compound; symmetry; theory; result
CdBeO2; Pna21; DFT-r2SCAN; "NLO coefficient d_powder 3.37 pm/V; largest nonlinear optical coefficient d with fundamental and second harmonic polarised in the same direction 4.99 pm/V; Miller δ 0.108 pm/V"
tetragonal HfNiRu2B; #123; DFT-r2SCAN; "small-sphere absorption in water over the 400–700 nm range 8.6 μm²/μm³; small-sphere absorption in water over the 700–1350 nm range 3.4 μm²/μm³"